{"compound": "RbW3Cl9", "space_group": "No. 147", "method": "r2SCAN+U", "shortest W–Cl distance [Å]": 2.42, "shortest Rb–Cl distance [Å]": 3.42}